MnIn2GaO6 (manganese indium gallium oxide) [P1] / r²SCAN+U / mean Bader atomic volume of manganese 8.1 Å3 / mean Bader atomic volume of indium 11.9 Å3 / mean Bader atomic volume of gallium 7.2 Å3 / mean Bader atomic volume of oxygen 12.2 Å3
Eu5Sn2As6 (europium tin arsenide) [Pbam] / r²SCAN+rVV10 / mean Bader atomic volume of europium 20.9 Å3 / mean Bader atomic volume of tin 23.8 Å3 / mean Bader atomic volume of arsenic 32.9 Å3
Sc-Ru-Au compound Sc8Ru2Au [Imm2] / DFT (r2SCAN) / mean Bader atomic volume of scandium 13.3 Å3 / mean Bader atomic volume of ruthenium 40.1 Å3 / mean Bader atomic volume of gold 39.4 Å3
BaSc2S3 (barium scandium sulfide) [P-3m1] / DFT (r2SCAN) / mean Bader atomic volume of barium 26.0 Å3 / mean Bader atomic volume of scandium 11.0 Å3 / mean Bader atomic volume of sulfur 27.0 Å3
LuFe2O4 (lutetium iron oxide) [P1] / r²SCAN+U / mean Bader atomic volume of lutetium 11.9 Å3 / mean Bader atomic volume of iron 9.8 Å3 / mean Bader atomic volume of oxygen 13.7 Å3
Th2Ta2O9 [C2221] / DFT (r2SCAN) / mean Bader atomic volume of thorium 17.0 Å3 / mean Bader atomic volume of tantalum 9.1 Å3 / mean Bader atomic volume of oxygen 12.8 Å3
Ca2IrSi (calcium iridium silicide) [R3m] / r²SCAN+rVV10 / mean Bader atomic volume of calcium 26.6 Å3 / mean Bader atomic volume of iridium 38.9 Å3 / mean Bader atomic volume of silicon 17.8 Å3
C15H18ClIN2O2Pt [P-1] / r²SCAN+rVV10 / mean Bader atomic volume of chlorine 29.5 Å3
Y-Mg-Ni compound YMg2Ni [Cmcm] / DFT (r2SCAN) / mean Bader atomic volume of yttrium 19.4 Å3 / mean Bader atomic volume of magnesium 11.5 Å3 / mean Bader atomic volume of nickel 39.5 Å3
PtSiS [P2_13] / DFT (r2SCAN) / mean Bader atomic volume of platinum 21.5 Å3 / mean Bader atomic volume of silicon 9.1 Å3 / mean Bader atomic volume of sulfur 18.4 Å3
Rb3Sc3ZrSe8 (rubidium scandium zirconium selenide) [R-3m] / r²SCAN+rVV10 / mean Bader atomic volume of rubidium 27.8 Å3 / mean Bader atomic volume of scandium 10.8 Å3 / mean Bader atomic volume of zirconium 13.5 Å3 / mean Bader atomic volume of selenium 35.7 Å3
LiCe2Br8 (lithium cerium bromide) [C2/m] / r²SCAN+rVV10 / mean Bader atomic volume of lithium 3.8 Å3 / mean Bader atomic volume of cerium 19.3 Å3 / mean Bader atomic volume of bromine 34.8 Å3
CdI2-type titanium(II) chloride / r²SCAN+U+rVV10 / mean Bader atomic volume of titanium 11.7 Å3 / mean Bader atomic volume of chlorine 28.6 Å3
AuAmBr6 [C2/m] / r²SCAN+rVV10 / mean Bader atomic volume of gold 20.6 Å3 / mean Bader atomic volume of americium 21.2 Å3 / mean Bader atomic volume of bromine 35.6 Å3
CdZn4Se5 (cadmium zinc selenide) [P3m1] / DFT (r2SCAN) / mean Bader atomic volume of cadmium 21.1 Å3 / mean Bader atomic volume of zinc 14.9 Å3 / mean Bader atomic volume of selenium 31.7 Å3
Sr4AuBi2Sb2 (strontium gold bismuth antimonide) [C2/m] / r²SCAN+rVV10 / mean Bader atomic volume of strontium 21.9 Å3 / mean Bader atomic volume of gold 33.8 Å3 / mean Bader atomic volume of bismuth 46.3 Å3 / mean Bader atomic volume of antimony 49.7 Å3